* Mg2 Pd1 Sr1 [No. 63]: DFT (r2SCAN) elongation of the equilibrium shape 1, flatness of the equilibrium shape 1.138, share of the equilibrium shape on its main form of face 26 %, mean surface energy of the equilibrium shape 0.72 J/m², formation energy of a 5 nm particle -0.304 eV per atom, sphericity of the equilibrium shape 0.95
* CaB2O2(OH)4 [C2/c], holes: HSE06 with spin–orbit coupling highest power factor over relaxation time (300 K) 14 ×10¹⁰ W/(m K² s), highest power factor over relaxation time (600 K) 23 ×10¹⁰ W/(m K² s), highest power factor over relaxation time (900 K) 24 ×10¹⁰ W/(m K² s)
* EuAl2As2O7 [R32]: r2SCAN shifted to the HSE06 gap onset of direct absorption at 1 per μm 2.94 eV, computed onset above band gap 0.01 eV, onset of direct absorption at 10 per μm 5.08 eV, direct absorption at 589 nm 0.00 per μm, efficiency of an ideal solar cell 0.5 μm thick by direct absorption 5.1 %
* VSe2/SnS monolayer contact: r2SCAN+rVV10 unrelaxed work of separation 0.384 J/m², spacing 3.087 Å, work function of the contact 5.206 eV, change of vacuum level on adding the sheet -0.364 eV
* c-BN(110)/trigonal SiO2(10-10): r2SCAN+rVV10 shortest distance across 1.42 Å, interface dipole -1.57 eV
* N1 Ru1 Zr1 [No. 129]: optB88-vdW lowest optical phonon at the zone centre (negative if imaginary) 118.5 cm⁻¹
* SrMgZn2Ga2 [P-3m1]: DFT (r2SCAN) bulk modulus 55 GPa
* Ag1 O2 Ti1 [No. 31]: r2SCAN+U density 6.13 g/cm³, energy above competing phases 43 meV/atom, states at Fermi level 0.17 per eV per atom
* Mo4 O16 Rb4 Th1 [No. 15], O self-interstitial, in the growth that favours it most: r2SCAN with HSE06 band edges (remark: further charges may be stable) formation energy with Fermi level at valence band top (charge +2) 0.47 eV, formation energy with Fermi level at valence band top (charge +1) 0.57 eV, formation energy with Fermi level at valence band top (charge 0) 2.03 eV, formation energy with Fermi level at valence band top (charge -1) 5.07 eV, formation energy with Fermi level at valence band top (charge -2) 7.92 eV
* Ni1 Pt1 Si2 Sr1 [No. 119]: DFT (r2SCAN) reflectance (450 nm) 38 %, reflectance (550 nm) 37 %, reflectance (633 nm) 46 %, reflectance (650 nm) 50 %
* Ac2 Na1 Pa1 Se6 [No. 146]: r2SCAN+rVV10 computed least direct gap 1.99 eV, computed band gap with spin-orbit coupling 1.81 eV
* Ir1 Mg2 Si1 [No. 194]: DFT (r2SCAN) permittivity at 633 nm (ε1) 3.2, permittivity at 633 nm (ε2) 13
* Cr1 Mg1 O7 P2 [No. 14]: r2SCAN+U energy of formation -2.58 eV/atom
* Pb1 Sb4 Sn1 Zn2 [No. 82], at 1.5 GPa: DFT-LDA volume 30.5 Å³/atom
* Si1 Te2 Y3 [No. 12]: RPBE adsorption energy of N by RPBE -0.70 eV
* In1 Mg6 Sn2 [No. 71]: DFT (r2SCAN) (remark: metallic, and in good metals electrons carry most of the heat) bulk over shear modulus 2.99, longitudinal sound speed 4.08 km/s, transverse sound speed 1.96 km/s, mean sound speed 2.21 km/s, Debye temperature 231 K, minimum lattice thermal conductivity 0.55 W/(m K)
* Mg4 Se5 Sn1 [No. 71]: DFT (r2SCAN) lowest optical phonon at the zone centre (negative if imaginary) 63.66 cm⁻¹
* Na2CaVO(PO4)2 [Pnma]: hybrid DFT (HSE06) computed least direct gap 4.11 eV
* Bi1 F1 Pb1 Se2 [No. 129]: HSE06+BSE median energy of the optical transitions 2.047 eV
* MgAl2O4 spinel [Fd-3m], Li on Mg's site: r2SCAN with HSE06 band edges (remark: further charges may be stable) emission width at 300 K (electron capture at charge 0) 0.84 eV
* Cl2 Hg1 Mn1 [No. 12], +1.6% biaxial strain in the (010) plane: TASK net moment 0.00 μB/atom
* Bi2 Ca1 Sb1 [No. 123]: r2SCAN+rVV10 states at the Fermi level per eV per atom of its element (Ca 3d) 0.21, states at the Fermi level per eV per atom of its element (Bi 6s) 0.033, states at the Fermi level per eV per atom of its element (Bi 6p) 0.41, states at the Fermi level per eV per atom of its element (Sb 5s) 0.041, states at the Fermi level per eV per atom of its element (Sb 5p) 0.44
* In3 Pt12 Zr1 [No. 123]: DFT (r2SCAN) volume 16.2 Å³/atom
* Al1 N1, pair made of Si at the Al position and Si at the Al position: PBE0 (remark: at or just beyond a band edge in HSE06) transition level above valence band (0/-2) 6.07 eV, transition level below conduction band (0/-2) 0.25 eV